DFT results

r2SCAN predicts that NbNi$_{3}$ deposited on AlGaAs$_{2}$(110) has an interfacial energy per unit area (γ$_{int}$) of 1.13 J m-2.
r2SCAN gives PdGa$_{5}$ deposited on β-Ga$_{2}$O$_{3}$(100) an interfacial energy per unit area (γ$_{int}$) of 1.05 J m-2.
r2SCAN predicts that LaSi on Si(001), with segregated Ge has an interfacial energy per unit area (γ$_{int}$) of 0.54 J m-2.
r2SCAN gives YC$_{2}$ deposited on Si(110) an interfacial energy per unit area (γ$_{int}$) of 0.27 J m-2.
r2SCAN gives HfZn$_{2}$ deposited on ZnO(0001) an interfacial energy per unit area (γ$_{int}$) of -1.40 J m-2.
r2SCAN gives ScPd deposited on ZnO(000$\bar{1}$) an interfacial energy per unit area (γ$_{int}$) of -4.24 J m-2.
r2SCAN predicts that Be deposited on BP(001) has an interfacial energy per unit area (γ$_{int}$) of 2.00 J m-2.
r2SCAN gives HfGa3 on c-BN(001) an interfacial energy per unit area (γ$_{int}$) of 3.62 J m-2.
r2SCAN predicts that La deposited on GaP(110) has an interfacial energy per unit area (γ$_{int}$) of -3.41 J m-2.
r2SCAN predicts that YSb deposited on Ga$_{2}$AsSb(001) has an interfacial energy per unit area (γ$_{int}$) of 0.675 J m-2.
r2SCAN predicts that Y$_{2}$In deposited on ZnSe(001) has an interfacial energy per unit area (γ$_{int}$) of -1.89 J m-2.
r2SCAN gives Cr$_{3}$Si deposited on Si(110), with Ga segregated at the interface an interfacial energy per unit area (γ$_{int}$) of 1.63 J m-2.